Computed values

Within PET-OMat-S (machine-learned potential), Tl2CdCl4 [I4/mmm] is found to have a volume of the conventional unit cell (Z = 2) of 445.3 Å³.
the Mo-Pt compound MoPt [Pmma, no. 51] was studied in LAK, where its volume of the unit cell equals 62.52 Å³ and its number of atoms in the cell equals 4.
Within r2SCAN meta-GGA, the Mg-Lu-Al compound MgLu2Al [Fm-3m, no. 225] is found to have a unit-cell volume of 367.7 Å³ and a number of atoms in the cell of 16.
MnCoGa2 [I4/mmm] was studied in r2SCAN meta-GGA, where its volume of the conventional unit cell (8 atoms) equals 105.2 Å³.